r2SCAN+DMFT at 600 K with a fixed double counting, paramagnetic, from the conductivity under 0.5 eV run on WFeB (space group Pnma) finished: plasma energy of the conductivity under 0.5 eV by DMFT = 4.36 eV
r2SCAN+DMFT at 600 K with no U on the anions, paramagnetic, from the conductivity under 0.5 eV run on Ti3CuO (space group Cmcm) finished: plasma energy of the conductivity under 0.5 eV by DMFT = 3.56 eV